Simulation summary

r2SCAN meta-GGA gives Tl2AgF6 (P42/mnm) a nearest-neighbour Tl–F distance of 2.24 Å and a nearest-neighbour Ag–F distance of 2.34 Å.
r2SCAN meta-GGA predicts that CaMg2Cu9 (R-3m) has a distance between nearest copper atoms of 2.44 Å, a nearest-neighbour Mg–Cu distance of 2.86 Å and a nearest-neighbour Ca–Cu distance of 2.88 Å.